{"compound": "In2Li3Se4F", "space_group": "P-42_1m", "method": "r2SCAN", "net magnetic moment [μB per formula unit]": 0.00}
{"compound": "Zn4CoMn5", "space_group": "P4/mmm", "method": "r2SCAN", "remark": "another spin order may be lower", "total spin moment per formula unit [μB]": 20.01}
{"compound": "Zn3MnO4", "space_group": "P-43m", "method": "PBEsol", "remark": "other calculations of this phase find no net moment", "total spin moment [μB per formula unit]": 4.98}
{"compound": "CdPb2O2Cl2", "space_group": "C2/m", "method": "r²SCAN+rVV10", "total spin moment [μB per formula unit]": 0.00}
{"compound": "PtIrCoTi", "space_group": "P4_222", "method": "r2SCAN", "remark": "another spin order may be lower", "total spin moment per formula unit [μB]": 1.86}
{"compound": "YCe2Cs3Se6", "space_group": "C2/m", "method": "r²SCAN+rVV10", "magnetic moment [μB per formula unit]": 0.00}
{"compound": "ReVCl6", "space_group": "Pnnm", "method": "PBE+U", "magnetic moment [μB/formula unit]": 0.00}
{"compound": "Cu2Sr2O5", "space_group": "P4/mmm", "method": "r2SCAN", "magnetic moment per formula unit [μB]": 0.00}
{"compound": "CrTi5N6", "space_group": "C2/m", "method": "r2SCAN", "remark": "not the ground state", "magnetic moment per formula unit [μB]": 2.57}
{"compound": "TaMnO4", "space_group": "P2/c", "method": "r2SCAN", "magnetic moment [μB/formula unit]": 0.00}
{"compound": "cubic perovskite TlGeBr3", "method": "HSEsol", "magnetic moment per formula unit [μB]": 0.00}
{"compound": "RbNdTe2", "space_group": "R-3m", "method": "PBEsol", "remark": "other calculations of this phase find no net moment", "magnetic moment per formula unit [μB]": 3.0}
{"compound": "BeV2B6", "space_group": "P6/mmm", "method": "PBE", "net magnetic moment [μB/formula unit]": 0.00}
{"compound": "URh2O6", "space_group": "P-31m", "method": "r²SCAN+U", "total spin moment per formula unit [μB]": 0.00}
{"compound": "quaternary Heusler SnNiCoMn", "method": "r2SCAN", "magnetic moment per formula unit [μB]": 5.97}
{"compound": "Sc5Si2", "space_group": "C2/m", "method": "r2SCAN", "total magnetic moment per formula unit [μB]": 0.00}
{"compound": "Bi2IrO7", "space_group": "Pc", "method": "r²SCAN+rVV10", "remark": "the magnetic order is undecided", "magnetic moment [μB/formula unit]": 0.58}
{"compound": "SrZr(BO3)2", "space_group": "R-3", "method": "r²SCAN+rVV10", "total magnetic moment [μB/formula unit]": 0.00}
{"compound": "AgPo2", "space_group": "Pa-3", "method": "r2SCAN", "magnetic moment [μB/formula unit]": 0.00}
{"compound": "Ir2MnHf", "space_group": "Fm-3m", "method": "PBEsol", "magnetic moment [μB/formula unit]": 4.87}
{"compound": "MnCuSbO4", "space_group": "P2/m", "method": "r²SCAN+U", "total spin moment [μB per formula unit]": 0.00}
{"compound": "C2H5FeN2O2S", "space_group": "P2_1/c", "method": "r²SCAN+rVV10", "magnetic moment [μB/formula unit]": 0.00}
{"compound": "MnFe2CoNi", "space_group": "Fmm2", "method": "PBEsol", "remark": "another spin order may be lower", "magnetic moment [μB/formula unit]": 7.36}
{"compound": "CaNiV3O10", "space_group": "P-1", "method": "PBE+U", "remark": "another spin order may be lower", "magnetic moment [μB per formula unit]": 3.0}